Simulation summary

SrMgAu5 (I-4m2); GGA-PBEsol; formation energy per atom -0.5 eV atom⁻¹
Pb3HgBr6 (P21/m); r2SCAN+rVV10; formation energy per atom -0.9 eV atom⁻¹
MgTiNb2 (Pm); r²SCAN; formation energy per atom 0.0 eV atom⁻¹
ScBi (Pm-3m); r²SCAN; formation energy per atom -0.5 eV atom⁻¹